crystal	space group	functional	result
Cl$_6$NpPd	C2/m	r2SCAN+rVV10	sizes of spin moments (with spin-orbit coupling, Np) 2.68 μB
IrK$_2$Na$_2$O$_4$	P2$_1$/c	r2SCAN meta-GGA	sizes of spin moments (with spin-orbit coupling, Ir) 1.13 μB; sizes of spin moments (with spin-orbit coupling, O) 0.26 μB
Br$_6$I$_2$NpRb	P$\bar{1}$	r2SCAN+rVV10	sizes of spin moments (with spin-orbit coupling, Np) 2.22 μB
AsBiCuO$_5$	P$\bar{1}$	r2SCAN+U	sizes of spin moments (with spin-orbit coupling, Cu) 0.73 μB
MnSe$_4$Tl$_2$U	P2/m	r2SCAN+rVV10	sizes of spin moments (with spin-orbit coupling, Mn) 4.41 μB; sizes of spin moments (with spin-orbit coupling, U) 1.89 μB
CoIn$_2$NpO$_8$	C2/m	r2SCAN+U	sizes of spin moments (with spin-orbit coupling, Co) 1.81 μB
FeInIrTi	F$\bar{4}$3m	r2SCAN meta-GGA	sizes of spin moments (with spin-orbit coupling, Fe) 2.56 μB
Fe$_5$IrPt$_4$	Pmmm	r2SCAN meta-GGA	sizes of spin moments (with spin-orbit coupling, Fe) 3.31 μB
BiCl$_8$Mn$_2$	P$\bar{1}$	r2SCAN+U+rVV10	sizes of spin moments (with spin-orbit coupling, Mn) 4.13 μB
La2VIr4Si3	P-4m2	r2SCAN meta-GGA	sizes of spin moments (with spin-orbit coupling, V) 0.88 μB
BaNpO$_2$(PO$_4$)·H$_2$O	P2$_1$/c	r2SCAN meta-GGA	sizes of spin moments (with spin-orbit coupling, Np) 1.47 μB
IrPt$_5$Ti$_6$	C2/m	r2SCAN meta-GGA	sizes of spin moments (with spin-orbit coupling, Ti) 0.55 μB
CrPdTe$_3$	R$\bar{3}$	r2SCAN meta-GGA	sizes of spin moments (with spin-orbit coupling, Cr) 3.20 μB
Br$_4$Cs$_2$I$_2$Nb	I4/mmm	r2SCAN+rVV10	sizes of spin moments (with spin-orbit coupling, Nb) 0.70 μB; net spin moment (with spin-orbit coupling) 1.00 μB per formula unit
CaFeO$_6$Pu	P$\bar{3}$1c	r2SCAN+U	sizes of spin moments (with spin-orbit coupling, Fe) 3.96 μB; sizes of spin moments (with spin-orbit coupling, Pu) 1.10 μB; net spin moment (with spin-orbit coupling) 5.95 μB per formula unit
Cl$_7$K$_2$Np	C2/c	r2SCAN+U	sizes of spin moments (with spin-orbit coupling, Np) 2.04 μB; net spin moment (with spin-orbit coupling) 1.90 μB per formula unit